Computed values

When orthorhombic Zn2AgBO4 [Pmn21] (bands: hse06, direction: fastest, kelvin: 300, field: 100, length: 50) is calculated with ensemble Monte Carlo (on r2SCAN's valleys corrected by HSE06), the peak electron drift velocity is 2.46 10⁷ cm/s, the E-field to attain 90% of max. electron velocity is 320 kV/cm, the electron drift velocity vd at E = 100 kV/cm is 1.11 10⁷ cm/s, the mean electron energy ⟨E⟩ (F = 100 kV/cm) is 0.059 eV, the mean electron velocity over the first 50 nm of travel (E = 100 kV/cm) is 1.04 10⁷ cm/s and the electron mobility parallel to the electric field (Monte Carlo) is 200 cm² V⁻¹ s⁻¹.

We ran AM05 on tetragonal V2Ta2GeSi [P4mm] and found that its DOS near EF (about ±0.2 eV) is 0.536 states/eV per atom.

When tetragonal Ga2Ru3Ta [P4/mmm] is calculated with r2SCAN, the electric field gradient (EFG) Vzz at tantalum nuclei is 11.8 ×10²¹ V/m², the asymmetry parameter of the electric field gradient at Ta is 0.00, the magnitude of e²qQ/h at the Ta site is 907 MHz, the highest nuclear quadrupole resonance frequency of tantalum is 194 MHz, the electric field gradient (EFG) Vzz at gallium nuclei is -0.88 ×10²¹ V/m² and the asymmetry parameter of the electric field gradient at Ga is 0.00.

We ran HSE12s on Sc_Ca in tetragonal MgCaSb [I4/mmm] (1 in every 18 substituted) and found that its DOS near EF (about ±0.4 eV) is 0.170 states/eV per atom.